Calculated properties

* RbScTe2 [P6_3/mmc], -0.8% equibiaxial strain in (0001): EV93 average high-frequency dielectric constant 7.341, long-wavelength refractive index n∞ averaged over polarisation directions 2.709
* KBaP [F-43m]: SOGGA (remark: doubtful) average high-frequency dielectric constant 6.264, long-wavelength refractive index n∞ averaged over polarisation directions 2.503
* Na2YScSe2S2 [P2/m]: DFT (PBEsol) average high-frequency dielectric constant 6.280, long-wavelength refractive index n∞ averaged over polarisation directions 2.506
* ScIn2N3 [P-3m1]: DFT (PBEsol) (remark: doubtful) average high-frequency dielectric constant 9.583, long-wavelength refractive index n∞ averaged over polarisation directions 3.096